- MgH(BH4) [Pbcm, No. 57]: r²SCAN cell volume (28 atoms) 334.6 Å³
- MnNbP2 [P-3m1, No. 164]: MACE-MPA-0 (machine-learned potential) cell volume 56.96 Å³, number of atoms in the cell 4, volume per atom 14.24 Å³
- TiSnO4 [I41md, No. 109]: rigid-ion Morse (force field) cell volume 269.4 Å³, number of atoms in the cell 24
- Li2CoSnO4 [P2/c, No. 13]: r²SCAN+U cell volume 158.6 Å³, number of atoms in the cell 16
- Ca2PdInN [P4/mmm, No. 123]: r²SCAN cell volume 99.26 Å³, number of formula units Z 1
- PtAg3HgCu3 [Pmmm]: GGA-PBEsol cell volume 119.4 Å³, number of formula units Z 1
- LiFeCr2O8 [P-4]: r²SCAN cell volume (Z = 1) 239.3 Å³, volume per atom 19.94 Å³
- CsK4AuSn4 [I-4]: r²SCAN cell volume 826.0 Å³, number of atoms in the cell 20, volume per atom 41.30 Å³
- Rh2Ga2Ge [P-3m1, No. 164]: r²SCAN cell volume 77.68 Å³, number of formula units Z 1, volume per atom 15.54 Å³
- Rb3Pd2O4 [Cmcm, No. 63]: r²SCAN cell volume 699.5 Å³, number of formula units Z 4
- SiAs2S4 [C2]: r²SCAN+rVV10 cell volume 348.6 Å³, number of atoms in the cell 14, volume per atom 24.90 Å³
- SrCaIr3Rh [R-3m, No. 166]: r²SCAN cell volume (hexagonal axes) 664.6 Å³, number of formula units Z 6
- CoNiCu [P3m1, No. 156]: PET-OMat-S (machine-learned potential) cell volume 33.39 Å³, number of atoms in the cell 3
- TiSn2Se6 [R-3, No. 148]: PBE+D3(BJ) cell volume (hexagonal axes, 27 atoms) 645.2 Å³
- 1T-SiTe2: LDA+SOC cell volume (Z = 1) 77.64 Å³
- SrPd2As2 [I4/mmm, No. 139]: GGA-PBE cell volume 204.5 Å³, number of atoms in the cell 10
- B11 TiAu [P4/nmm]: r²SCAN cell volume 67.47 Å³, number of formula units Z 2, volume per atom 16.87 Å³
- 1T-SnSe2 [P-3m1]: CHGNet 0.3.0+D3(BJ) (machine-learned potential) cell volume (Z = 1) 73.74 Å³
- Gd4NiTe2 [Pnma]: r²SCAN cell volume (28 atoms) 768.0 Å³, volume per atom 27.43 Å³
- YLu5Al2O2 [I4/mmm, No. 139]: GGA-PBEsol cell volume (Z = 2) 380.8 Å³
- ScGaAl2N4 [P4mm, No. 99]: GGA-PBE cell volume (8 atoms) 77.39 Å³, volume per atom 9.673 Å³
- BaMgS2 [Pnma, No. 62]: r²SCAN+rVV10 cell volume (Z = 4) 396.8 Å³
- MoS2 [R-3m, No. 166]: HSE06+D3(BJ) cell volume (hexagonal axes) 146.7 Å³, number of atoms in the cell 9, volume per atom 16.30 Å³
- Cd2Be3S3Se2 [R3m]: HSE06 cell volume (hexagonal axes, Z = 3) 584.6 Å³